First-principles data

With SevenNet-0 (machine-learned potential), we obtain for Ta5Cr4 (I4/mmm) a conventional cell volume of 279.0 Å³ and a number of formula units Z of 2.
With r2SCAN+U, we obtain for SrCu2O3 (Cmmm) a unit cell volume (Z = 2) of 158.6 Å³ and a volume per atom of 13.22 Å³.
With r2SCAN meta-GGA, we obtain for InGaSe3 (P6_3/mmc) a unit cell volume of 249.3 Å³ and a number of atoms in the cell of 10.
Calculations on CsBa2Cl5 (I4/mcm) with DFT (PBE) yield a cell volume of 1139 Å³ and a number of atoms in the cell of 32.
With r2SCAN+rVV10, we obtain for ilmenite NaBiO3 a cell volume (hexagonal axes) of 422.1 Å³ and a number of formula units Z of 6.
With r2SCAN meta-GGA, we obtain for Ta3WCo2 (Fmm2) a unit cell volume of 358.5 Å³ and a number of atoms in the cell of 24.
Calculations on cubic GeS (Fm-3m) with DFT (PBEsol) yield a unit cell volume of 152.0 Å³ and a number of atoms in the cell of 8.
Calculations on Rh2MnPb (Fm-3m) with r2SCAN meta-GGA yield a unit cell volume (Z = 4) of 257.0 Å³.
With DFT (PBEsol), we obtain for Ba3HfTi2O9 (P4/mmm) a unit-cell volume of 198.7 Å³, a number of atoms in the cell of 15 and a volume per atom of 13.25 Å³.
Calculations on Ni3Fe2VO8 (R-3m) with PBE+U yield a unit cell volume (hexagonal axes) of 446.9 Å³ and a number of formula units Z of 3.
With r2SCAN+D4, we obtain for Si3H3OBr7·H2O (P1) a unit-cell volume of 408.9 Å³ and a number of atoms in the cell of 17.
Calculations on NiTa2 (Fm-3m) with DFT (PBEsol) yield a volume of the unit cell (12 atoms) of 203.9 Å³.
Calculations on MgZnS2 (Pmc21) with r2SCAN meta-GGA yield a cell volume of 169.0 Å³ and a number of formula units Z of 2.
Calculations on ordered Cd0.8Hg0.2Te (Cm) with vdW-DF-C09 yield a conventional cell volume (20 atoms) of 678.1 Å³.
Calculations on AuCuIn2O4 (C2/m) with DFT (PBEsol) yield a volume of the conventional unit cell of 224.4 Å³ and a number of atoms in the cell of 16.
With PET-OMAD-S (machine-learned potential), we obtain for LaPtSn3 (I4mm) a volume of the conventional unit cell of 251.2 Å³ and a number of formula units Z of 2.